Calculated properties

NiAs-type titanium monosulphide was studied in PBEsol+DMFT, where its largest screened d-shell local moment in the paramagnetic phase equals 0.209 μ_B, its max. instantaneous d moment equals 1.622 μ_B and its m*/m_band equals 1.289.

Within PBEsol+DMFT, Heusler MnCo2Ge (-2% biaxial strain in the (111) plane) is found to have a largest screened d-shell local moment in the paramagnetic phase of 3.311 μ_B and a max. instantaneous d moment of 3.507 μ_B.

ScBi3Ru2O9 (space group No. 12) (at 5 GPa) was studied in PBEsol+DMFT, where its largest screened d-shell local moment in the paramagnetic phase equals 0.650 μ_B, its max. instantaneous d moment equals 1.408 μ_B and its m*/m_band equals 2.143.

TiVN (space group No. 129) was studied in PBEsol+DMFT, where its largest screened d-shell local moment in the paramagnetic phase equals 0.144 μ_B, its max. instantaneous d moment equals 1.851 μ_B and its m*/m_band equals 1.261.

Within PBEsol+DMFT, YNiF5(100) (space group No. 15) (8.1 Å film) (remark: not the ground state) is found to have a largest screened d-shell local moment in the paramagnetic phase of 1.941 μ_B and a max. instantaneous d moment of 1.956 μ_B.

TaNbMn (space group No. 74) was studied in PBEsol+DMFT, where its largest screened d-shell local moment in the paramagnetic phase equals 1.020 μ_B, its max. instantaneous d moment equals 2.263 μ_B and its m*/m_band equals 1.856.

Within PBEsol+DMFT, ScCoSi (space group P4/nmm) is found to have a largest screened d-shell local moment in the paramagnetic phase of 0.093 μ_B, a max. instantaneous d moment of 1.373 μ_B and a m*/m_band of 1.108.

Cu2Sb-type manganese aluminum germanide was studied in PBEsol+DMFT, where its largest screened d-shell local moment in the paramagnetic phase equals 1.806 μ_B and its max. instantaneous d moment equals 2.489 μ_B.

Within PBEsol+DMFT, V3InN (space group Cmcm) is found to have a largest screened d-shell local moment in the paramagnetic phase of 0.271 μ_B, a max. instantaneous d moment of 1.885 μ_B and a m*/m_band of 1.384.

RuMn (space group No. 123) was studied in PBEsol+DMFT, where its largest screened d-shell local moment in the paramagnetic phase equals 1.397 μ_B, its max. instantaneous d moment equals 2.470 μ_B and its m*/m_band equals 2.529.

Mn2FePtPd2 (space group No. 99) (-1.5% uniaxial strain along [110]) was studied in PBEsol+DMFT (remark: not the ground state), where its largest screened d-shell local moment in the paramagnetic phase equals 4.015 μ_B and its max. instantaneous d moment equals 4.099 μ_B.

InNi5 (space group P-62m) was studied in PBEsol+DMFT, where its largest screened d-shell local moment in the paramagnetic phase equals 0.239 μ_B, its max. instantaneous d moment equals 1.020 μ_B and its m*/m_band equals 2.041.